- In3AlSb4 (P-43m): DFT-PBEsol unit cell volume 264.9 Å³, number of formula units Z 1
- GaB4N4P (R3m): DFT-PBE unit cell volume (hexagonal axes) 246.3 Å³, number of formula units Z 3, volume per atom 8.210 Å³
- Li20Sr10GeSi8O36(O2)2 (P1): DFT-HSE06 unit cell volume (Z = 1) 900.6 Å³
- ordered Hf0.5Zr0.5O2 (P-4m2): SevenNet-0 (machine-learned potential) unit cell volume (6 atoms) 68.97 Å³
- Cs2PdI4 (P4/mmm): r²SCAN+rVV10 unit cell volume 342.8 Å³, number of formula units Z 1
- ordered GaSe0.375S0.625 (Cm): PET-OMat-S+D3(BJ) (machine-learned potential) unit cell volume (32 atoms) 725.2 Å³
- In2GaAlN4 (Aem2): GFN1-xTB (tight binding) unit cell volume 469.9 Å³, number of formula units Z 4, volume per atom 14.69 Å³
- ordered Ga0.5Al0.5ScO3 (R3): SevenNet-l3i5 (machine-learned potential) unit cell volume (hexagonal axes) 315.6 Å³, number of atoms in the cell 30
- TiVMoCo (P4mm): DFT-r2SCAN unit cell volume (Z = 1) 55.56 Å³
- TaMo2C2 (P4/mbm): PET-MAD-S 1.6 (machine-learned potential) unit cell volume 113.1 Å³, number of formula units Z 2, volume per atom 11.31 Å³
- LaMg2Ni9 (R-3m): DFT-PBEsol unit cell volume (hexagonal axes, Z = 3) 474.1 Å³
- RbMgSbCl6 (P312): PET-OMAD-S+D3(BJ) (machine-learned potential) unit cell volume 262.2 Å³, number of atoms in the cell 9, volume per atom 29.13 Å³
- Sr5Co16Si8 (Cmmm): DFT-r2SCAN unit cell volume (58 atoms) 1097 Å³
- Y4P3 (R-3m): r²SCAN+rVV10 unit cell volume (hexagonal axes) 523.9 Å³, number of formula units Z 3
- InNiO3 (R3c): PET-OMat-S (machine-learned potential) unit cell volume (hexagonal axes, 30 atoms) 336.5 Å³
- CuAl2-type Zr2Rh: PET-MAD-S 1.6 (machine-learned potential) unit cell volume (12 atoms) 239.0 Å³
- Fe5Pt4 (I4/mmm): EAM (force field) unit cell volume (18 atoms) 225.9 Å³
- Ti9N7 (P-1): DFT-r2SCAN unit cell volume 169.8 Å³, number of formula units Z 1
- EuLi4P3 (P4/mmm): DFT-PBEsol unit cell volume (8 atoms) 131.4 Å³
- TiTaBi2 (Cm): r²SCAN+rVV10 unit cell volume (Z = 40) 3598 Å³
- TiPb2TaO6 (Fm-3m): SevenNet-0 (machine-learned potential) unit cell volume (Z = 4) 527.2 Å³
- SrCa2Tl2As4 (C2/m): PET-OMat-S (machine-learned potential) unit cell volume (18 atoms) 554.0 Å³
- Mg2Zn2SSe3 (P3m1): rVV10 unit cell volume 195.7 Å³, number of formula units Z 1
- cubic Laves phase SrPd2 (Fd-3m): DFT-PBEsol unit cell volume 470.4 Å³, number of atoms in the cell 24
- π-phase Mg3FeAl9Si5: DFT-r2SCAN unit cell volume 294.7 Å³, number of atoms in the cell 18, volume per atom 16.37 Å³
- C40 TaGe2: optB86b-vdW unit cell volume (9 atoms) 147.5 Å³, volume per atom 16.39 Å³
- TiCuSi2 (P4/nmm): DFT-PBEsol unit cell volume 106.9 Å³, number of atoms in the cell 8, volume per atom 13.36 Å³
- RbYS2 (R-3m): r²SCAN+rVV10 unit cell volume (hexagonal axes, 12 atoms) 323.8 Å³
- Ag5Pd (R32): EAM (force field) unit cell volume (hexagonal axes, 18 atoms) 300.8 Å³, volume per atom 16.71 Å³
- beta-Si3N4 (P63/m): MACE-MPA-0+D3(BJ) (machine-learned potential) unit cell volume 145.7 Å³, number of atoms in the cell 14
- Na2BeGeSe4 (I-4): vdW-DF3-opt2 unit cell volume 381.2 Å³, number of formula units Z 2
- Li2VOsO6 (R3): MACE-MPA-0 (machine-learned potential) unit cell volume (hexagonal axes) 300.1 Å³, number of atoms in the cell 30